Co2 Ir1 Zr3 (Cmmm)
functional: DFT-r2SCAN
first-neighbor distance r(Zr–Co): 2.78 angstrom
first-neighbor distance r(Zr–Ir): 2.81 angstrom

Br1 I5 Ti1 Tl2 (I4mm)
functional: r²SCAN+rVV10
VBM-referenced center of mass of the occupied I 5p partial DOS: -1.92 eV
Br 4p electron count per atom (filled states): 5.3
VBM-referenced center of mass of the occupied Br 4p partial DOS: -2.64 eV

La2ScIr4Si3 (P-4m2)
functional: DFT-r2SCAN
optical dielectric constant (real part, 633 nm): 8.9
Im(ε) at 633 nm: 12

As2 Ba1 Sb1 (C2/m), (0 0 1) surface
functional: r²SCAN+rVV10
vacuum work function: 2.52 eV

Ge2 Ni2 Pd1 (Pm)
functional: DFT-r2SCAN
perceptual lightness L*: 78
CIELAB a*: 1
CIELAB yellow-blue coordinate b*: 6
C* (CIELAB color): 6

Ir9 Ni1 V2 (P4/mmm)
functional: DFT-r2SCAN
ΔHf: -0.34 eV per atom

Ba4 O10 Tc3 (I4/mmm)
functional: r²SCAN shifted to the HSE06 gap
ordinary refractive index at 589 nm: 2.65
refractive index at 589 nm for light polarized along c: 2.56

La2 O1 (P4/mmm)
functional: DFT-r2SCAN
La 5d electron count per atom (filled states): 2.0
centre of gravity of the occupied La 5d states with respect to the Fermi energy: -1.47 eV
La 4f electron count per atom (filled states): 0.2
centre of gravity of the occupied La 4f states with respect to the Fermi energy: -2.05 eV
O 2p electron count per atom (filled states): 4.7
centre of gravity of the occupied O 2p states with respect to the Fermi energy: -4.85 eV

alpha-tungstia (P4/ncc), +1.5% strain applied along the [110] axis
functional: DFT-r2SCAN
strain energy: 2.426 meV/atom
longitudinal stress in uniaxial tension (+) or compression (−): 3.749 GPa

ScZr2Te4 (C2/m)
functional: r²SCAN+rVV10
elastic stiffness constant C46: 8.1 GPa

Nb3 Te4 (P63/m)
functional: DFT-r2SCAN
unscreened plasma frequency: 1.7 eV
root-mean-square Fermi velocity: 0.22 ×10⁶ m/s
N_↑(EF) + N_↓(EF): 0.57 per eV per atom
electron–phonon coupling constant λ: 0.75
electron-phonon coupling parameter for transport: 1.27
phonon energy at 50% of the integrated transport EPC strength λtr: 8.5 meV

Ir1 K1 O2 (P63/mmc), temperature: 300
functional: Boltzmann equation in r²SCAN
Tr(κL)/3 at 300 K from DFT (r2SCAN) and the Boltzmann transport equation: 45.86 W/m·K
lowest directional κL at 300 K (r2SCAN): 5.78 W/m·K
maximum-to-minimum directional phonon thermal conductivity ratio at 300 K from the r²SCAN functional: 11.4
mode-averaged phonon linewidth normalized by frequency at 300 K with the r2SCAN meta-GGA: 0.5 %
fraction of the phonon thermal conductivity carried by interband tunneling at 300 K (r2SCAN BTE): 0.28 %

Ca1 Fe4 Sb12 (Im-3)
functional: WC
remark: doubtful: it includes the strain energy of another functional's geometry
ΔHf: -0.19 eV per atom

cubic titanium disulphide, valence-band holes
functional: r²SCAN + SOC
remark: The undoped crystal's own electrons and holes change the coefficient by 10 μV/K or more up to 10¹⁹ per cm³ at 300 K, up to 10²⁰ at 600 K and up to 10²⁰ at 900 K, and the second set's often at heavier doping and lower temperature too. Those values, of which some even have their sign reversed, hang on the gap, and on giving electrons and holes the same relaxation time. r2SCAN usually makes a gap too narrow. HSE06 gives these bands a gap of 0.23 eV
peak τ-scaled power factor σS²/τ at 300 K under the constraint abs(S) ≥ 100 μV K⁻¹: 4.7 ×10¹⁰ W/(m K² s)

B1 Ga2 In1 P4 (Pm)
functional: DFT-HSE06
calculated lowest direct band-gap energy E_dir: 1.194 eV

1T-zirconium disulphide, valence-band holes
functional: HSE06 + SOC
thermoelectric power at 900 K and a carrier density of 1e+18 cm⁻³: 690 μV K⁻¹
thermoelectric power at 900 K and a carrier density of 1e+19 cm⁻³: 492 μV K⁻¹
thermoelectric power at 900 K and a carrier density of 1e+20 cm⁻³: 296 μV K⁻¹
thermoelectric power at 900 K and a carrier density of 1e+21 cm⁻³: 130 μV K⁻¹